PET-MAD, harmonic, on a structure that the potential relaxed and DFT didn't gives Lu₂O₅Zn₂ [C2/m] a ratio of the lowest phonon gap's upper edge to its lower (1 if there is no gap) by a learned potential of 1, a zero-point energy by a learned potential of 55.9 meV per atom and a vibrational entropy at 298 K by a learned potential of 211.5 J/(mol K).
PET-MAD, harmonic, on a structure that the potential relaxed and DFT didn't gives B₃CuNb₅ [Cmcm] a ratio of the lowest phonon gap's upper edge to its lower (1 if there is no gap) by a learned potential of 1.55, a zero-point energy by a learned potential of 56.7 meV per atom and a vibrational entropy at 298 K by a learned potential of 194.4 J/(mol K).
a learned potential, harmonic, on a structure that the potential relaxed and DFT didn't gives O₄SrV₂ [P2₁/c] (element: Sr) a ratio of the lowest phonon gap's upper edge to its lower (1 if there is no gap) by a learned potential of 1, a zero-point energy by a learned potential of 66.4 meV per atom, a vibrational entropy at 298 K by a learned potential of 120.4 J/(mol K), a mean frequency of Sr's vibrations by a learned potential of 174 cm⁻¹ and a root-mean-square displacement of Sr along one axis at 298 K by a learned potential of 0.064 Å.
a learned potential, harmonic, on a structure that the potential relaxed and DFT didn't predicts that BiLiSe₂ [Fd-3m] (element: Li) has a ratio of the lowest phonon gap's upper edge to its lower (1 if there is no gap) by a learned potential of 1.08, a zero-point energy by a learned potential of 23.1 meV per atom, a vibrational entropy at 298 K by a learned potential of 166.8 J/(mol K), a mean frequency of Li's vibrations by a learned potential of 201 cm⁻¹ and a root-mean-square displacement of Li along one axis at 298 K by a learned potential of 0.190 Å.
a learned potential, harmonic, on a structure that the potential relaxed and DFT didn't predicts that BaGe₂Pt₃ [P6/mmm] has a ratio of the lowest phonon gap's upper edge to its lower (1 if there is no gap) by a learned potential of 1, a zero-point energy by a learned potential of 20.8 meV per atom and a vibrational entropy at 298 K by a learned potential of 270.6 J/(mol K).
a learned potential, harmonic, on a structure that the potential relaxed and DFT didn't gives GaSn₅Y₂ [P4/mmm] (element: Y) a ratio of the lowest phonon gap's upper edge to its lower (1 if there is no gap) by a learned potential of 1, a zero-point energy by a learned potential of 18.0 meV per atom, a vibrational entropy at 298 K by a learned potential of 369.6 J/(mol K), a mean frequency of Y's vibrations by a learned potential of 104 cm⁻¹ and a root-mean-square displacement of Y along one axis at 298 K by a learned potential of 0.125 Å.
a learned potential, harmonic, on a structure that the potential relaxed and DFT didn't predicts that Ba₃OSi [P6₃/m] has a ratio of the lowest phonon gap's upper edge to its lower (1 if there is no gap) by a learned potential of 1.11, a zero-point energy by a learned potential of 25.3 meV per atom and a vibrational entropy at 298 K by a learned potential of 205.5 J/(mol K).
a learned potential, harmonic, on a structure that the potential relaxed and DFT didn't gives Ag₈In₄La [I4/mcm] (element: La) a ratio of the lowest phonon gap's upper edge to its lower (1 if there is no gap) by a learned potential of 1, a zero-point energy by a learned potential of 19.8 meV per atom, a vibrational entropy at 298 K by a learned potential of 578 J/(mol K), a mean frequency of La's vibrations by a learned potential of 56 cm⁻¹ and a root-mean-square displacement of La along one axis at 298 K by a learned potential of 0.138 Å.
PET-OMat, harmonic, on a structure that the potential relaxed and DFT didn't predicts that Fe2SnGe [P3m1] has a ratio of the lowest phonon gap's upper edge to its lower (1 if there is no gap) by a learned potential of 1, a zero-point energy by a learned potential of 31.8 meV per atom and a vibrational entropy at 298 K by a learned potential of 134.4 J/(mol K).
PET-MAD, harmonic, on a structure that the potential relaxed and DFT didn't gives AuGaO₄Zr [C2/c] a ratio of the lowest phonon gap's upper edge to its lower (1 if there is no gap) by a learned potential of 1, a zero-point energy by a learned potential of 62.0 meV per atom and a vibrational entropy at 298 K by a learned potential of 156.1 J/(mol K).
PET-MAD, harmonic, on a structure that the potential relaxed and DFT didn't gives In3WN5 [P21] a ratio of the lowest phonon gap's upper edge to its lower (1 if there is no gap) by a learned potential of 1.12, a zero-point energy by a learned potential of 66.1 meV per atom and a vibrational entropy at 298 K by a learned potential of 204.3 J/(mol K).
a learned potential, harmonic, on a structure that the potential relaxed and DFT didn't predicts that orthorhombic AsCa₃N has a ratio of the lowest phonon gap's upper edge to its lower (1 if there is no gap) by a learned potential of 1.02, a zero-point energy by a learned potential of 40.9 meV per atom and a vibrational entropy at 298 K by a learned potential of 145.5 J/(mol K).
a learned potential, harmonic, on a structure that the potential relaxed and DFT didn't gives Cd₃Pr₂Sb₄ [Pc] a ratio of the lowest phonon gap's upper edge to its lower (1 if there is no gap) by a learned potential of 1.1, a zero-point energy by a learned potential of 19.5 meV per atom and a vibrational entropy at 298 K by a learned potential of 409.5 J/(mol K).
PET-MAD, harmonic, on a structure that the potential relaxed and DFT didn't predicts that InMgN [Imma] has a ratio of the lowest phonon gap's upper edge to its lower (1 if there is no gap) by a learned potential of 1, a zero-point energy by a learned potential of 54.4 meV per atom and a vibrational entropy at 298 K by a learned potential of 75.9 J/(mol K).
PET-MAD, harmonic, on a structure that the potential relaxed and DFT didn't predicts that LaNbS₄ [P2/c] has a ratio of the lowest phonon gap's upper edge to its lower (1 if there is no gap) by a learned potential of 1.02, a zero-point energy by a learned potential of 37.6 meV per atom and a vibrational entropy at 298 K by a learned potential of 184.8 J/(mol K).
PET-MAD, harmonic, on a structure that the potential relaxed and DFT didn't predicts that Ge₃Rh₃Ta [Pnma] has a ratio of the lowest phonon gap's upper edge to its lower (1 if there is no gap) by a learned potential of 1, a zero-point energy by a learned potential of 29.9 meV per atom and a vibrational entropy at 298 K by a learned potential of 240.1 J/(mol K).